[r²SCAN] hexagonal Bi2Si3O9 (space group P63/m): total magnetic moment = 0.00 μB per formula unit
[r²SCAN] cubic AlInCs2F6 (space group Fm-3m): total magnetic moment = 0.00 μB per formula unit
[r²SCAN] monoclinic Pd4Ba3Na2O8 (space group Pm): total magnetic moment = 0.00 μB per formula unit
[GGA-PBEsol] tetragonal Mg3AgFe2 (space group P4/mmm) (remark: another spin order may be lower): total magnetic moment = 4.51 μB per formula unit